DFT results

Formula  Symmetry  Functional  Optical dielectric constant (real part, 633 nm)  ε″(633 nm)
Zr4CuInC2  P-6m2  r²SCAN  1.7  13
FeRh5Al4  P4/mmm  r²SCAN  4.2  18
Dy2Pd2Cd  P4/mbm  r²SCAN  -4.7  12
Y5GeSe4  I4/m  r²SCAN  3.6  3.1
ScZrAg6  C2/m  r²SCAN  -1.9  11
Ti3NiAl2O  Fd-3m  r²SCAN  -0.60  18
La2CuIn  P4/mmm  r²SCAN  -1.5  23
Mn2Co2NiRhAl2  P-4m2  r²SCAN  11  22
Ti5Nb2Rh  Fmm2  r²SCAN  -1.6  25
YMg2GeN  P4/mmm  r²SCAN  13  11
YRhSi3  Cmmm  r²SCAN  3.4  13
Ca2Rh4Sn3Sb  P-4m2  r²SCAN  -7.6  11